{"compound": "TaSe₂", "space_group": "P6̄m2", "method": "r²SCAN+rVV10", "barrier to sliding [meV/Å²]": 1.55, "barrier to sliding, at the harder gap if there are two [meV/Å²]": 1.61}